Calculated properties

* SrH(OH) (P4/nmm): AFQMC on cohesion (against r2SCAN) AFQMC correction to E_coh -0.03 eV/atom
* CaAlSiH (P3m1): AFQMC on cohesion (against r2SCAN) AFQMC correction to E_coh -0.10 eV/atom
* K2CuAs (Cmcm): AFQMC on cohesion (against r2SCAN+rVV10) AFQMC correction to E_coh -0.21 eV/atom